{"formula": "NdScSi", "sg": "I4/mmm", "xc": "GGA-PBEsol", "unit-cell volume (12 atoms) [Å³]": 282.1}
{"formula": "Ag₈Mg₁₆GaAl₇Te₃₂", "sg": "I4̄2m", "xc": "HSEsol", "unit-cell volume [Å³]": 4024, "number of atoms in the cell": 128}
{"formula": "Ti₄AlCN₂", "sg": "P6̄m2", "xc": "mBEEF", "unit-cell volume (Z = 1) [Å³]": 91.58}
{"formula": "C₅H₁₀N₂Te₂", "sg": "C2/c", "xc": "r²SCAN+D3(BJ)", "unit-cell volume (Z = 4) [Å³]": 814.4, "volume per atom [Å³]": 10.72}
{"formula": "TaNb", "sg": "Pm3̄m", "xc": "GGA-PBEsol", "unit-cell volume [Å³]": 35.16, "number of formula units Z": 1}
{"formula": "Ga₄SiC₄", "sg": "P6₃mc", "xc": "GGA-PBEsol", "unit-cell volume [Å³]": 212.8, "number of formula units Z": 2}
{"formula": "Y₅AlSb₆", "sg": "R3", "xc": "MACE-MPA-0 (machine-learned potential)", "unit-cell volume (hexagonal axes, Z = 3) [Å³]": 1292}
{"formula": "V₃CAs", "sg": "Cmcm", "xc": "r²SCAN+rVV10", "unit-cell volume [Å³]": 237.8, "number of atoms in the cell": 20}
{"formula": "RuCoNiAl6", "sg": "P-3m1", "xc": "GGA-PBEsol", "unit-cell volume (18 atoms) [Å³]": 276.1}
{"formula": "Ca₂GaGe₃", "sg": "P6₃/mmc", "xc": "r²SCAN", "unit-cell volume (Z = 2) [Å³]": 272.8}
{"formula": "Ga4CO4", "sg": "I-4", "xc": "GFN1-xTB (tight binding)", "unit-cell volume (18 atoms) [Å³]": 253.5}
{"formula": "Ho₂Ti₂O₇ (holmium titanate)", "sg": "Fd3̄m", "xc": "r²SCAN+U", "unit-cell volume (Z = 8) [Å³]": 1019}
{"formula": "Ba2CuAu4Sb3", "sg": "P-4m2", "xc": "GGA-PBEsol", "unit-cell volume (10 atoms) [Å³]": 243.9}
{"formula": "BaMgSe₂", "sg": "P4/mmm", "xc": "r²SCAN", "unit-cell volume [Å³]": 120.3, "number of atoms in the cell": 4}
{"formula": "ZrNiP", "sg": "P6̄m2", "xc": "GGA-PBEsol", "unit-cell volume [Å³]": 43.24, "number of formula units Z": 1}
{"formula": "YSc₂N₃", "sg": "C2/m", "xc": "GGA-PBE", "unit-cell volume [Å³]": 301.5, "number of formula units Z": 4}